With DFT (r2SCAN), we obtain for SrTaO3 [Pnma, No. 62] a states at Fermi level with spin-orbit coupling of 0.24 per eV per atom.

With DFT (r2SCAN), we obtain for Rh2InSn [I4/mmm, No. 139] a states at Fermi level with spin-orbit coupling of 0.44 per eV per atom.